Computed values

## Sc6Se2S3 [C2/m]
DFT (r2SCAN) results
net moment per formula unit: 0.00 μB

## Nb₄CrN₅ [I4/mmm]
DFT (r2SCAN) results
remark: not the ground state
net moment per formula unit: 2.99 μB